DFT results

Within PBEsol, tetragonal CsBe$_4$As$_3$ (P4/mmm) (remark: doubtful) is found to have an ε(0) of 16.5.

Within r2SCAN, the (021) orthorhombic Sr$_3$MoN$_4$ surface (Pbca) is found to have a valence band maximum below the vacuum level of 2.91 eV.

Within r2SCAN, tetragonal Ca$_5$AgGa$_2$ (I4/mcm) is found to have a Fermi-level density of states of 0.70 per eV per atom.

Within r2SCAN+rVV10 with HSE06 band edges, Fm-3m GeTe(110) on F-43m TiCoSb(110) is found to have a valence band lineup (film measured from the substrate) of 0.79 eV and a conduction band lineup (film measured from the substrate) of -0.33 eV.

Within HSE06, tetragonal NaCr$_2$ThO$_8$ (I$\bar{4}$m2) is found to have a computed bandgap energy of 2.13 eV.

rhombohedral CaIr$_6$Al$_{12}$ (R$\bar{3}$m) was studied in r2SCAN, where its C$_{abs}$/V of a small sphere in water (400–700 nm) equals 14 μm²/μm³ and its C$_{abs}$/V of a small sphere in water (700–1350 nm) equals 10 μm²/μm³.

Within r2SCAN+rVV10, Ag(001) on Al-ended Ta2AlC(0001) (211 MAX structure) is found to have an interfacial cleavage energy of 2.59 J/m², a work of adhesion W$_{ad}$ (at most 2γ_metal) of 2.59 J/m², a wetting angle θ of 0 ° and a film–substrate separation of 2.06 Å.

V$_{\mathrm{V}}$ in brannerite-type zinc metavanadate (Δμ at the growth limit of lowest defect ΔH$_f$) was studied in r2SCAN with HSE06 band edges (remark: further charges may be stable), where its formation energy (charge +1, Fermi level at VBM) equals 4.38 eV, its formation energy (charge 0, Fermi level at VBM) equals 5.60 eV, its formation energy (charge -1, Fermi level at VBM) equals 7.06 eV, its formation energy (charge -2, Fermi level at VBM) equals 9.91 eV, its formation energy (charge -4, Fermi level at VBM) equals 14.62 eV and its formation energy (charge -5, Fermi level at VBM) equals 16.89 eV.

Within optPBE-vdW, tetragonal MgZr$_2$Al (P4/mmm) is found to have a volume of 20.6 A^3/atom.

Within r2SCAN+rVV10, tetragonal AgCa<sub>2</sub>SrN (P4/mmm) is found to have a plasma frequency of 3.48 eV, an rms Fermi velocity ⟨v_F²⟩^(1/2) of 4.65 ×10⁵ m/s, a λ × ρ$_0$ of 20.8 ×10⁻¹⁶ Ω m², an ω$_p$,min of 3.43 eV, a ħω_p (max) of 3.58 eV and an electrical resistivity times electron mean free path (ρ·λ) for transport along the best axis of 19.5 ×10⁻¹⁶ Ω m².

Holes in monoclinic palladium(II) sulfate (PdSO$_4$) (C2/c) was studied in HSE06 with spin–orbit coupling (remark: The holes are so heavy that they may hop rather than move in bands, which the calculation assumes), where its maximum power factor divided by relaxation time at 300 K equals 16 ×10¹⁰ W/(m K² s), its maximum power factor divided by relaxation time at 600 K equals 19 ×10¹⁰ W/(m K² s) and its maximum power factor divided by relaxation time at 900 K equals 18 ×10¹⁰ W/(m K² s).

Within HSE06, the C$_{\mathrm{As}}$-B$_{\mathrm{Ga}}$ associate in zinc-blende gallium(III) arsenide (F$\bar{4}$3m) is found to have a spin magnetic moment in the -1 charge state of 0 μB.

orthorhombic NbRh$_2$ (Pnma) was studied in r2SCAN, where its main component V$_{zz}$ of the EFG tensor at Nb equals -3.13 ×10²¹ V/m², its quadrupole asymmetry parameter for niobium equals 0.66, its unsigned quadrupole coupling constant (QCC) of Nb equals 24.2 MHz and its position of the highest-frequency peak in the niobium NQR spectrum equals 3.89 MHz.

gahnite (zinc aluminate) (single point on the r2SCAN geometry) was studied in evGW0, where its computed minimum vertical gap between the valence and conduction bands equals 7.61 eV.

PbBi2O4 (P2) was studied in HSE06, where its isolated monolayer bandgap (HSE06) equals 2.75 eV.

The H$_{\mathrm{i}}$-B$_{\mathrm{Si}}$ associate in diamond cubic silicon (Fd$\bar{3}$m) was studied in HSE06, where its E$_{bind}$ (positive means attraction) for Fermi level at the valence band maximum equals 0.87 eV, its E$_{bind}$ (positive means attraction) for Fermi level in the middle of the gap equals 0.87 eV, its E$_{bind}$ (positive means attraction) for Fermi level at the conduction band minimum equals 0.18 eV and its E$_{bind}$ (positive means attraction) for neutral pair from neutral constituents equals 1.82 eV.

orthorhombic ScPtGaSi (Cmc2$_1$) was studied in r2SCAN, where its Fermi-level density of states g(E$_F$) in the presence of SOC equals 0.26 per eV per atom.

orthorhombic ordered CdS$_{0.75}$Se$_{0.25}$ (Amm2) was studied in PBEsol (remark: without LO-TO splitting), where its ω$_{max}$(Γ) equals 287 1/cm.

Within PET-OMAD-S (machine-learned potential), Sb$_{\mathrm{S}}$ (next to 5 Cd and 1 Sn) in tetragonal Cd$_3$SnS$_4$ (P4/mmm) (sublattice concentration 1/16) is found to have a ΔE$_{sub}$ of 1.64 eV.

Within r2SCAN, hexagonal CrRu$_3$ (P6$_3$/mmc) is found to have a crystal density of 11.00 g/cm³, a decomposition energy (negative if stable) of 41 meV atom⁻¹, a cohesive energy per atom of 5.55 eV per atom and a DOS at the Fermi level of 0.76 per eV per atom.

Cs2Dy2NpS6 (C2/m) was studied in r2SCAN+rVV10 (remark: 4f levels left out), where its energy above the convex hull equals 0.0 meV atom⁻¹, its crystal density equals 4.98 g/cm³, its total magnetic moment μ$_{tot}$ excluding 4f electrons equals 0.00 μB per formula unit and its spin-orbit-corrected formation energy per atom equals -2.084 eV per atom.

Within r2SCAN+U, cubic Mn$_2$Am$_2$O$_7$ (Fd$\bar{3}$m) is found to have an O 2p orbital occupancy per atom of 4.8 and an occupied O 2p band center relative to the Fermi level of -4.15 eV.

rhombohedral NbOF (R$\bar{3}$m) was studied in r2SCAN, where its crystal density equals 5.49 g/cm³, its decomposition energy (negative if stable) equals 273 meV atom⁻¹ and its cohesive energy per atom equals 5.96 eV per atom.

hexagonal Sc$_3$NiRh$_2$Sn$_3$ (P$\bar{6}$2m) was studied in r2SCAN, where its mean atoms-in-molecules (AIM) basin volume for Sc equals 11.0 Å3, its mean atoms-in-molecules (AIM) basin volume for Ni equals 15.6 Å3, its mean atoms-in-molecules (AIM) basin volume for Rh equals 23.7 Å3 and its mean atoms-in-molecules (AIM) basin volume for Sn equals 22.4 Å3.

Within r2SCAN+rVV10, monoclinic Mn$_2$PtS$_6$ (C2/m) is found to have an energy above the convex hull of 20 meV atom⁻¹, a cohesive energy per atom of 4.16 eV per atom, a crystal density of 4.80 g/cm³ and a spin-orbit-corrected formation energy per atom of -0.663 eV per atom.

TlAs3O8 (P-3) was studied in Boltzmann equation in r2SCAN, where its off-diagonal share of the lattice thermal conductivity at 300 K from r2SCAN Boltzmann transport equals 23.45 %, its ratio of κ$_L$ in the most conductive direction to that in the least conductive at 300 K (Boltzmann transport, r²SCAN) equals 3.66, its κ$_{lat}$ along the lowest-conductivity axis (T = 300 K, BTE, r²SCAN) equals 0.43 W/(m·K), its average relative linewidth ⟨Γ/ω⟩ at 300 K from the r2SCAN phonon Boltzmann equation equals 7.96 %, its directionally averaged lattice thermal conductivity κ$_L$ at 300 K from the r2SCAN phonon BTE equals 1.19 W/(m·K) and its direction-averaged κ$_L$ (r2SCAN, 300 K, 20 nm grains) equals 1.1 W/(m·K).

monoclinic Cd$_3$O$_2$S (Cc) was studied in r2SCAN, where its main component V$_{zz}$ of the EFG tensor at S equals -1.94 ×10²¹ V/m², its quadrupole asymmetry parameter for sulfur equals 0.22, its unsigned quadrupole coupling constant (QCC) of S equals 3.26 MHz and its position of the highest-frequency peak in the sulfur NQR spectrum equals 1.64 MHz.

Within PBEsol+DMFT, orthorhombic W$_2$VSnS$_8$ (Imm2) (biaxially strained by -2.25% in the (010) plane) is found to have a long-time d-shell moment in the paramagnet (maximum over sites) of 0.964 μB, a largest unscreened (instantaneous) d-shell local moment of 1.946 μB and a mass enhancement m*/m of 2.136.

Within r2SCAN+rVV10, CsYZnTe3 (Cmcm) is found to have a mean atoms-in-molecules (AIM) basin volume for Cs of 39.0 Å3, a mean atoms-in-molecules (AIM) basin volume for Y of 16.2 Å3, a mean atoms-in-molecules (AIM) basin volume for Zn of 16.5 Å3 and a mean atoms-in-molecules (AIM) basin volume for Te of 47.3 Å3.

Within rVV10, Ti2SSe3 (Pm) (+1.5% uniaxial strain along [100]) is found to have an electronic density of states near the Fermi level (within about 0.2 eV) of 0.266 states/eV per atom, a total energy per atom referenced to zero strain of 0.501 meV atom⁻¹ and a tension-positive uniaxial stress of 0.514 GPa.

Within r2SCAN, the Pb/CdZnTe$_2$(110) interface is found to have an interface energy per unit area of 0.26 J/m².

Within r2SCAN, trigonal YZnAlGe$_2$ (P3m1) is found to have a Fermi-level density of states of 0.16 per eV per atom.